Compound  Symmetry  Functional  Remark  Energy of mixing from CaF2 and CaH2 in the Fm-3m structure [meV/atom]
CaHF  F-43m  r²SCAN+rVV10  doubtful: it includes the strain energy of another functional's geometry  11.11